ordered Hf₀.₂₅Zr₀.₂₅Ti₀.₅S₂ in C2/m
functional: DFT (PBE)
unit cell volume (24 atoms): 520.9 Å³

ScInN2 in P3m1
functional: PET-OMat-S+D3(BJ) (machine-learned potential)
cell volume V (4 atoms): 59.76 Å³

NbP in F-43m
functional: DFT (PBEsol)
unit-cell volume (8 atoms): 168.7 Å³
volume per atom: 21.08 Å³

ordered LiMgSb₀.₅P₀.₅ in P4mm
functional: SCAN
unit cell volume: 128.2 Å³
number of atoms in the cell: 6

B2 HoRh
functional: DFT (PBE)
conventional cell volume: 39.62 Å³
number of formula units Z: 1

orthorhombic PtSi in Pnma
functional: DFT (PBEsol)
unit cell volume (8 atoms): 118.7 Å³

Ti₂Cr₂N₃ in Fmmm
functional: DFT (PBEsol)
unit cell volume (28 atoms): 264.6 Å³

NaSrP in P6₃/mmc
functional: DFT (PBEsol)
unit cell volume: 147.1 Å³
number of formula units Z: 2

Y₃Ni₂Rh₂I in P-6m2
functional: r²SCAN+rVV10
conventional cell volume (Z = 1): 174.6 Å³

MgMo₂O₆ in P4₂/mnm
functional: r²SCAN+rVV10
volume of the conventional unit cell (18 atoms): 194.2 Å³

Mn₂OsSi in F-43m
functional: DFT (PBEsol)
cell volume (16 atoms): 190.2 Å³

W₂CoB₂ in Immm
functional: MACE-MPA-0 (machine-learned potential)
cell volume: 104.1 Å³
number of formula units Z: 2
volume per atom: 10.41 Å³

CaWO₄ in P2/c
functional: DFT (r2SCAN)
unit cell volume (Z = 2): 152.5 Å³
volume per atom: 12.71 Å³

Bi2S2Te in I41md
functional: MACE-MPA-0+D3(BJ) (machine-learned potential)
unit cell volume (Z = 4): 635.1 Å³

ordered InP₀.₂₅As₀.₇₅ in Pm
functional: GFN1-xTB (tight binding)
unit cell volume (8 atoms): 221.4 Å³

Na₂InAlSn₄ in P2₁
functional: DFT (r2SCAN)
cell volume V: 459.0 Å³
number of formula units Z: 2

Ag₃Zn₂ in R-3m
functional: DFT (PBE)
cell volume V (hexagonal axes, 15 atoms): 252.4 Å³
volume per atom: 16.83 Å³

ordered YTa₀.₅Nb₀.₅Si in P-4m2
functional: DFT (r2SCAN)
volume of the unit cell: 124.5 Å³
number of atoms in the cell: 6

CuAgB2O4 in C2
functional: rVV10
unit cell volume: 189.7 Å³
number of formula units Z: 2

Mg2HgO3 in C2/m
functional: SevenNet-l3i5+D3(BJ) (machine-learned potential)
unit-cell volume: 143.1 Å³
number of formula units Z: 2

Nb₃Ru₂Cu in P4/mmm
functional: PET-MAD-S 1.6 (machine-learned potential)
unit cell volume (Z = 1): 93.01 Å³

Ti₇Co in Pm-3
functional: DFT (r2SCAN)
unit cell volume (Z = 1): 127.6 Å³

TiBr₂F in Immm
functional: r²SCAN+U+rVV10
unit cell volume: 185.5 Å³
number of atoms in the cell: 8
volume per atom: 23.19 Å³

Ca2TaNb3Ru6 in I4mm
functional: SevenNet-l3i5 (machine-learned potential)
volume of the conventional unit cell: 416.3 Å³
number of atoms in the cell: 24

NiPd₃Au₃Al in C2/c
functional: DFT (PBEsol)
unit cell volume: 474.2 Å³
number of atoms in the cell: 32

K₃AgC₄N₄ in R3c
functional: r²SCAN+D3(BJ)-ATM
volume of the unit cell (hexagonal axes): 1431 Å³
number of formula units Z: 6

Fe₃Ir₄ in I4/mmm
functional: DFT (r2SCAN)
conventional cell volume: 187.5 Å³
number of atoms in the cell: 14

V₃Mn₃Sb₂ in R32
functional: DFT (r2SCAN)
remark: doubtful: a missing or small moment may come from starting with too little spin, or none
unit cell volume (hexagonal axes, Z = 3): 328.6 Å³

Ca₄Si₃B₂₁ in Cmmm
functional: DFT (r2SCAN)
unit cell volume: 1275 Å³
number of atoms in the cell: 112

La2CoCrO6 in R-3
functional: PBE+U
volume of the unit cell (hexagonal axes, 30 atoms): 351.6 Å³
volume per atom: 11.72 Å³

Ag₆Mg₃Ge₄O₁₂ in C2/m
functional: DFT (r2SCAN)
unit cell volume: 602.0 Å³
number of formula units Z: 2

HfSTe in P-3m1
functional: optB88-vdW
conventional cell volume (6 atoms): 159.2 Å³
volume per atom: 26.54 Å³